Simulation summary

1. HfZrS6 (#6): r2SCAN+D4 largest principal value of the lattice thermal conductivity tensor at 300 K from r²SCAN with van der Waals interactions 21.9 W m-1 K-1